cubic LiLuNiSn (F-43m)
functional: DFT (PBEsol)
remark: doubtful
static dielectric constant κ: 29

K3AuSeS (R3c)
functional: DFT (PBEsol)
static dielectric constant κ: 7